SCAN+rVV10 run on Cd8SeTe7 (Pmm2) finished: unit cell volume (16 atoms) = 539.0 Å³
r2SCAN run on Rh₃Zr₅ (P6₃/mcm, No. 193) finished: unit cell volume (Z = 2) = 307.5 Å³
r2SCAN run on Al₁₅In₁₇O₄₈ (P-1, No. 2) finished: unit cell volume = 796.8 Å³, number of atoms in the cell = 80
WC run on CaO₄S (F-43m, No. 216) finished: unit cell volume (24 atoms) = 609.4 Å³, volume per atom = 25.39 Å³
r2SCAN run on Li₂O₅Si₂ (Pbcn, No. 60) finished: unit cell volume = 396.7 Å³, number of formula units Z = 4
r2SCAN run on Cs₂I₆Zr (Fm-3m, No. 225) finished: unit cell volume = 1654 Å³, number of formula units Z = 4
r2SCAN+rVV10 run on CuIn₃Se₅ (Pm, No. 6) finished: unit cell volume (Z = 4) = 938.9 Å³
vdW-DF3-opt2 run on Mg₆SeTe₅ (R3, No. 146) finished: unit cell volume (hexagonal axes) = 1157 Å³, number of formula units Z = 3
r2SCAN+rVV10 run on CoLi₂O₄Rh (R-3m, No. 166) finished: unit cell volume (hexagonal axes, Z = 3) = 205.7 Å³
vdW-DF2 run on chalcopyrite As₂GeZn (I-42d, No. 122) finished: unit cell volume (Z = 4) = 412.8 Å³, volume per atom = 25.80 Å³
PBEsol run on AuGeLaSr (F-43m, No. 216) finished: unit cell volume = 418.6 Å³, number of atoms in the cell = 16
PBEsol run on CdHgO₂ (P4/mmm, No. 123) finished: unit cell volume = 54.13 Å³, number of atoms in the cell = 4
PBEsol run on CuRhTi (I4mm, No. 107) finished: unit cell volume = 81.15 Å³, number of formula units Z = 2, volume per atom = 13.53 Å³
SevenNet-l3i5 (machine-learned potential) run on CuNi₂Sn (Fm-3m, No. 225) finished: unit cell volume = 212.8 Å³, number of atoms in the cell = 16
r2SCAN run on CuSi23O48 (C2) finished: unit cell volume (144 atoms) = 1823 Å³, volume per atom = 12.66 Å³
r2SCAN+rVV10 run on GaPt₂Te₃ (P-3m1, No. 164) finished: unit cell volume (Z = 2) = 287.3 Å³, volume per atom = 23.94 Å³
r2SCAN+rVV10 run on P₂SrZn₂ (P-3m1, No. 164) finished: unit cell volume = 101.2 Å³, number of atoms in the cell = 5, volume per atom = 20.24 Å³
r2SCAN run on BaBi₁₂Cs₅Mg₆Mn₆ (Pmm2, No. 25) finished: unit cell volume (Z = 1) = 1014 Å³
r2SCAN run on Cl₅Cu₄K (I-4, No. 82) finished: unit cell volume = 447.4 Å³, number of formula units Z = 2
TM run on Fe₂SiZn (P4/mmm, No. 123) finished: unit cell volume (Z = 1) = 43.82 Å³
HSEsol run on IrRu (P-3m1, No. 164) finished: unit cell volume (8 atoms) = 107.0 Å³
EAM (force field) run on Al₆CuNiPt₂ (P3m1, No. 156) finished: unit cell volume (Z = 1) = 158.4 Å³
SCAN run on Sr2CdGe2OS6 (P-421m) finished: unit cell volume = 576.0 Å³, number of formula units Z = 2
PBEsol run on AlAs₅In₄ (I-4, No. 82) finished: unit cell volume = 539.3 Å³, number of formula units Z = 2